DFT results

r2SCAN gives Zr2Se (Pnnm) (at 300 K) (remark: metallic, and in good metals electrons carry most of the heat; the lattice part leaves out scattering by electrons, so may be too high) a lattice thermal conductivity of 5.8 W/(m K), an isotopically pure lattice thermal conductivity of 6.1 W/(m K), a lattice thermal conductivity in 100 nm grains of 4.0 W/(m K), a lattice thermal diffusivity of 3.0 mm²/s, an isochoric heat capacity of 1.93 MJ/(m³ K) and a heat capacity weighted anharmonic linewidth percent of frequency of 0.48.
r2SCAN gives SrPd<sub>4</sub>Pt<sub>2</sub> (I4/mmm) a resistivity times mean free path along worst axis of 10.7 ×10⁻¹⁶ Ω m².
r2SCAN gives TiTaGe<sub>2</sub>Sb<sub>2</sub> (P4mm) a permittivity at 633 nm (ε1) of 23 and a permittivity at 633 nm (ε2) of 21.
r2SCAN+rVV10 gives Pt2Mo-type MoNi<sub>2</sub> a formation energy of -0.05 eV per atom.